Calculated properties

According to DFT-PBE, Al6PAs3Sb2 (space group P3m1, no. 156) has a unit cell volume (12 atoms) of 302.0 Å³.
At the hybrid DFT (HSE06) level, MgFe3Cr8O16 (space group P-4m2) shows a unit cell volume (Z = 1) of 292.0 Å³ and a volume per atom of 10.43 Å³.
At the DFT (r2SCAN) level, Y4N2BrCl5 (space group Cm, no. 8) shows a conventional cell volume of 561.7 Å³ and a number of formula units Z of 2.
According to DFT (r2SCAN), zinc-blende CoO (space group F-43m, no. 216) has a volume of the conventional unit cell of 91.52 Å³, a number of atoms in the cell of 8 and a volume per atom of 11.44 Å³.
At the DFT (r2SCAN) level, Na2PtH4 (space group I4/mmm, no. 139) shows a unit-cell volume of 179.0 Å³, a number of atoms in the cell of 14 and a volume per atom of 12.79 Å³.
At the GAM level, Zr2Ti3WC6 (space group P4/mmm) shows a volume of the conventional unit cell of 132.3 Å³, a number of formula units Z of 1 and a volume per atom of 11.03 Å³.
According to r²SCAN+U+rVV10, Cu6MoO8 (space group R-3, no. 148) has a unit cell volume (hexagonal axes, Z = 3) of 478.8 Å³.
At the SevenNet-l3i5+D3(BJ) (machine-learned potential) level, SnZnO2 (space group P4mm) shows a cell volume of 65.72 Å³ and a number of atoms in the cell of 4.
At the DFT (r2SCAN) level, ZrNi2In5 (space group I4/mmm) shows a unit cell volume of 299.0 Å³ and a number of atoms in the cell of 16.
At the DFT (r2SCAN) level, Hf2TaN2 (space group R-3m, no. 166) shows a unit cell volume (hexagonal axes, 15 atoms) of 200.7 Å³ and a volume per atom of 13.38 Å³.
At the DFT (r2SCAN) level, CaYCo2Ge2 (space group C2/m) (remark: doubtful: it relaxed to a cell whose proportions differ from the given one's by over 8%) shows a unit cell volume of 228.2 Å³ and a number of formula units Z of 2.
According to r²SCAN+rVV10, TlNiF6 (space group R-3, no. 148) has a unit cell volume (hexagonal axes, 24 atoms) of 304.6 Å³ and a volume per atom of 12.69 Å³.
According to DFT (r2SCAN), B2 LaAg has a cell volume (2 atoms) of 55.58 Å³.
According to DFT (r2SCAN), Mg2NiTi5N8 (space group R-3m, no. 166) has a volume of the conventional unit cell (hexagonal axes, Z = 3) of 459.4 Å³.
According to DFT-PBEsol, GaAlN2 (space group I41/amd, no. 141) has a unit-cell volume of 141.8 Å³ and a number of formula units Z of 4.
According to DFT (r2SCAN), Na3(SeO4)F (space group P-43m, no. 215) has a cell volume V (Z = 1) of 124.8 Å³.
At the DFT (r2SCAN) level, Mg2NbBO6 (space group Pnma, no. 62) shows a unit cell volume (40 atoms) of 396.8 Å³.
According to DFT (r2SCAN), Pt5Ni3 (space group I-4m2, no. 119) (remark: doubtful) has a conventional cell volume (Z = 2) of 220.3 Å³.
According to DFT (r2SCAN), In3AlAs2Sb2 (space group P3m1, no. 156) has a unit cell volume of 242.1 Å³ and a number of formula units Z of 1.
At the r²SCAN+D3(BJ)-ATM level, V4InAlC2 (space group P-6m2, no. 187) shows a cell volume V of 99.36 Å³ and a number of formula units Z of 1.
According to DFT (r2SCAN), Ge3Se4 (space group P-1, no. 2) has a cell volume (Z = 2) of 419.7 Å³ and a volume per atom of 29.98 Å³.
At the DFT (r2SCAN) level, Hf2CN (space group P4/nmm, no. 129) shows a unit cell volume (Z = 2) of 96.49 Å³ and a volume per atom of 12.06 Å³.
According to SevenNet-l3i5+D3(BJ) (machine-learned potential), HgGaAlTeS2Se (space group P1) has a conventional cell volume (Z = 1) of 178.7 Å³ and a volume per atom of 25.53 Å³.
At the Tersoff (force field) level, wurtzite GaN shows a volume of the conventional unit cell of 45.52 Å³ and a number of formula units Z of 2.
At the DFT-PBEsol level, NbMo2O6 (space group P42/mnm, no. 136) shows a cell volume V of 201.4 Å³ and a number of formula units Z of 2.
At the PBE+U level, In2Fe3AlO9 (space group Cmcm, no. 63) shows a unit cell volume of 691.8 Å³, a number of formula units Z of 4 and a volume per atom of 11.53 Å³.
At the PET-OMat-S (machine-learned potential) level, matlockite-type SrFCl shows a conventional cell volume (6 atoms) of 122.7 Å³.
According to DFT (r2SCAN), RbNa2BN2 (space group I4/mmm, no. 139) has a volume of the unit cell of 187.9 Å³, a number of formula units Z of 2 and a volume per atom of 15.66 Å³.
At the PET-OMAD-S (machine-learned potential) level, ZrBi (space group P213, no. 198) shows a cell volume V (Z = 4) of 190.2 Å³.
At the DFT-PBEsol level, CdHg3ZnSe5 (space group R3m, no. 160) shows a conventional cell volume (hexagonal axes) of 820.9 Å³ and a number of atoms in the cell of 30.
At the DFT-PBEsol level, KCrOsO6 (space group P312) (remark: not the ground state; doubtful) shows a unit cell volume (9 atoms) of 130.7 Å³ and a volume per atom of 14.53 Å³.
At the LAK level, Ni8Zn3Hg3Ge2 (space group Amm2, no. 38) shows a volume of the unit cell of 453.1 Å³, a number of formula units Z of 2 and a volume per atom of 14.16 Å³.